First-principles data

Within r²SCAN, F7SmZr in P21 is found to have an isochoric specific heat at 298 K of 0.513 J/(g K).

Within r²SCAN, Mg5O6Zn in C2/m is found to have a mean phonon frequency (Mg) of 347 cm-1, a mean phonon frequency (Zn) of 183 cm-1 and a mean phonon frequency (O) of 438 cm-1.